Task: estimate the LDA+U result for KUF<sub>6</sub> (space group R-3, #148) (remark: another spin order may be lower).
Answer: total magnetic moment 1.00 μB per formula unit